| Compound | Space group | Functional | Result |
|---|---|---|---|
| ScNi₂Ga | Fm3̄m, No. 225 | DFT (PBE) | volume of the unit cell (Z = 4) 221.4 Å³; volume per atom 13.84 Å³ |
| BaSn5Te6 | C2/m | SevenNet-0 (machine-learned potential) | volume of the unit cell (Z = 2) 844.9 Å³ |
| SrCaCuO2F2 | Cmcm | r2SCAN+rVV10 | volume of the unit cell 369.5 Å³; number of atoms in the cell 28 |
| Rb₂WF₆ | P3̄m1, No. 164 | r2SCAN+U | volume of the unit cell 150.6 Å³; number of atoms in the cell 9 |
| Na₂LaYTe₄ | P2/m, No. 10 | DFT (PBEsol) | volume of the unit cell (Z = 1) 256.7 Å³ |
| Zn₂Mn₃O₈ | P6₃mc, No. 186 | r2SCAN meta-GGA | volume of the unit cell 263.6 Å³; number of atoms in the cell 26 |
| AlB₄N₅ | I4̄m2, No. 119 | GFN1-xTB (tight binding) | volume of the unit cell 138.1 Å³; number of atoms in the cell 20; volume per atom 6.904 Å³ |
| hexagonal CdTe | P6₃mc, No. 186 | Stillinger-Weber (force field) | volume of the unit cell (4 atoms) 135.9 Å³ |
| NiAl₂In | P2/m, No. 10 | PET-OMat-S (machine-learned potential) | volume of the unit cell 134.1 Å³; number of atoms in the cell 8; volume per atom 16.76 Å³ |
| L11 PtPd | R3̄m, No. 166 | DFT (PBEsol) | volume of the unit cell (hexagonal axes) 88.38 Å³; number of atoms in the cell 6; volume per atom 14.73 Å³ |
| Gd3Si2 | P4/mbm | PET-OMat-S (machine-learned potential) | volume of the unit cell (10 atoms) 242.7 Å³ |
| Nb₄Mo₅ | I4/mmm, No. 139 | DFT (PBEsol) | volume of the unit cell 291.1 Å³; number of atoms in the cell 18; volume per atom 16.17 Å³ |
| CaY₂O₄ | Cmcm, No. 63 | r2SCAN meta-GGA | volume of the unit cell (28 atoms) 394.8 Å³ |
| LaNi | Cmcm, No. 63 | r2SCAN+D3 | volume of the unit cell (8 atoms) 177.2 Å³; volume per atom 22.15 Å³ |
| rock-salt VN | Fm-3m | RPBE | volume of the unit cell (Z = 4) 71.60 Å³ |
| LiCaHSiO₄ | P2₁, No. 4 | MACE-MPA-0+D3(BJ) (machine-learned potential) | volume of the unit cell (Z = 2) 173.0 Å³; volume per atom 10.81 Å³ |